First-principles data

## CaAl3AmO7 (space group No. 4)
r2SCAN meta-GGA results
⟨q_Bader⟩(Ca): 1.65 e
⟨q_Bader⟩(Al): 2.55 e
⟨q_Bader⟩(Am): 2.17 e
⟨q_Bader⟩(O): -1.64 e

## Ca4Rh9Ga5 (space group No. 166)
r2SCAN meta-GGA results
reflectance at 450 nm: 58 %
reflectance at 550 nm: 65 %
reflectance at 633 nm: 62 %
reflectance at 650 nm: 62 %

## Ba7Ca16CuBr48 (space group Cm)
r2SCAN0 results
volume per atom: 37 Å³ per atom

## C12H22CoO6 (space group No. 2)
r2SCAN+rVV10 results
Bader volume averaged over Co sites: 8.9 Å³
Bader volume averaged over H sites: 6.2 Å³
Bader volume averaged over C sites: 9.4 Å³
Bader volume averaged over O sites: 14.9 Å³